| Compound | Symmetry | Theory | Resistivity × MFP, worst axis [×10⁻¹⁶ Ω m²] |
|---|---|---|---|
| Ce2PtGa | Amm2 | r2SCAN | 31.8 |